DFT results

At the PBE+D3(BJ) level, ordered Na0.5Li0.5Br (No. 123) shows an energy of mixing from NaBr and LiBr in the Fm-3m structure of 32.32 meV/atom.